When hexagonal Ba5Sn3 (P6_3/mcm) is calculated with r²SCAN+rVV10, the volume of the unit cell (16 atoms) is 702.2 Å³.
When cubic Ba4InI3 (Pm-3m) is calculated with r²SCAN+rVV10, the unit cell volume is 344.4 Å³ and the number of atoms in the cell is 8.
When orthorhombic Pd2AuZn (Cmmm) is calculated with vdW-DF3-opt1, the unit cell volume (Z = 2) is 119.1 Å³ and the volume per atom is 14.89 Å³.
When Zn3Cd3S4Se2 (P1) is calculated with Stillinger-Weber (force field), the conventional cell volume is 278.3 Å³ and the number of formula units Z is 1.
We ran MACE-MPA-0 (machine-learned potential) on monoclinic Cd4SSeTe2 (Pm) and found that its cell volume V is 256.9 Å³ and its number of formula units Z is 1.
We ran HSE06 on orthorhombic NbV2C (Cmcm) and found that its volume of the conventional unit cell is 186.4 Å³ and its number of formula units Z is 4.
When monoclinic BaAsPN4 (Cc) is calculated with r²SCAN, the conventional cell volume is 402.9 Å³ and the number of formula units Z is 4.
We ran r²SCAN on orthorhombic Sr6Cu7Mn4O10S6 (Cmm2) and found that its unit cell volume is 956.3 Å³ and its number of formula units Z is 2.
When Ge5C3 (P-43m) is calculated with GFN1-xTB (tight binding), the cell volume V (Z = 1) is 122.5 Å³ and the volume per atom is 15.31 Å³.
When orthorhombic Pb5STe2Se2 (Imm2) is calculated with GFN1-xTB (tight binding), the unit cell volume is 543.1 Å³, the number of formula units Z is 2 and the volume per atom is 27.16 Å³.
We ran PET-OMat-S (machine-learned potential) on orthorhombic In2Ga2AsBi3 (Pmm2) and found that its unit cell volume (Z = 1) is 273.9 Å³.
When orthorhombic CdHg4S3Te2 (Imm2) is calculated with WC, the unit-cell volume is 563.7 Å³ and the number of formula units Z is 2.
When B2AsSb (R3m) is calculated with WC, the unit cell volume (hexagonal axes, Z = 3) is 188.3 Å³ and the volume per atom is 15.70 Å³.
We ran MACE-MPA-0 (machine-learned potential) on Ag4SeS (R-3m) and found that its unit cell volume (hexagonal axes) is 740.4 Å³, its number of atoms in the cell is 36 and its volume per atom is 20.57 Å³.
We ran r²SCAN on MgPd8Au2 (C2/m) and found that its cell volume (Z = 2) is 340.1 Å³.
We ran r²SCAN+rVV10 on orthorhombic HgCdSe2 (Pmn2_1) and found that its unit cell volume is 229.5 Å³, its number of formula units Z is 2 and its volume per atom is 28.69 Å³.
We ran r²SCAN+rVV10 on ScCuIn (F-43m) and found that its volume of the conventional unit cell (Z = 4) is 242.1 Å³.
We ran LDA on stannite-type Ag2ZnGeSe4 and found that its cell volume is 377.1 Å³, its number of atoms in the cell is 16 and its volume per atom is 23.57 Å³.
When hexagonal HfTi5O6 (P-6) is calculated with PBEsol, the conventional cell volume is 125.9 Å³ and the number of atoms in the cell is 12.
When monoclinic Ca3Cu2Si2 (C2/m) is calculated with r²SCAN, the conventional cell volume is 628.9 Å³, the number of atoms in the cell is 28 and the volume per atom is 22.46 Å³.
When monoclinic Ag11GaMoAs3Se16 (Pm) is calculated with r²SCAN+rVV10, the unit cell volume is 803.8 Å³ and the number of formula units Z is 1.
When monoclinic SrO2 (C2/c) is calculated with r²SCAN+rVV10, the unit cell volume is 175.2 Å³, the number of formula units Z is 4 and the volume per atom is 14.60 Å³.
We ran vdW-DF-cx on orthorhombic Cu3PS4 (Pmn2_1) and found that its unit cell volume (Z = 2) is 272.2 Å³ and its volume per atom is 17.01 Å³.
When SrIrPdGe2 (I-4m2) is calculated with r²SCAN, the cell volume V (10 atoms) is 194.7 Å³ and the volume per atom is 19.47 Å³.